compound  symmetry  method  result
CdO  Fm-3m  LDA  conventional cell volume (Z = 4) 101.7 Å³
MoNbCN  Pm  LDA  conventional cell volume 82.20 Å³; number of formula units Z 2; volume per atom 10.27 Å³
AgSnSb  Ima2  PET-OMAD-S (machine-learned potential)  conventional cell volume 278.1 Å³; number of formula units Z 4
PdGa₂  Fm-3m  r2SCAN  conventional cell volume 207.8 Å³; number of atoms in the cell 12
W2ReOs4BeB2  P2/m  r2SCAN  conventional cell volume (Z = 2) 242.2 Å³
podlesnoite (BaCa₂(CO₃)₂F₂)  -  HSE06  conventional cell volume (52 atoms) 699.4 Å³; volume per atom 13.45 Å³
Pb₅S₂I₆  C2/m  r2SCAN  conventional cell volume (26 atoms) 974.7 Å³; volume per atom 37.49 Å³
V₂O₅·3H₂O  C2  r2SCAN+rVV10  conventional cell volume (Z = 4) 713.6 Å³; volume per atom 11.15 Å³